DFT results

| Crystal | Symmetry | Functional | Remark | Result |
|---|---|---|---|---|
| monoclinic CuAg2Zn4 | C2/m, no. 12 | r2SCAN | - | unit cell volume 210.7 Å³; number of atoms in the cell 14; volume per atom 15.05 Å³ |
| K2Ta3Cl9 | C2/m | r2SCAN | - | unit cell volume 1454 Å³; number of atoms in the cell 56 |
| Au2GeO3 | Cc | LDA | doubtful: it relaxed to a cell whose proportions differ from the given one's by over 8% | unit cell volume (24 atoms) 340.7 Å³ |
| La2O2Te | I4/mmm | r2SCAN | - | unit cell volume 224.6 Å³; number of formula units Z 2; volume per atom 22.46 Å³ |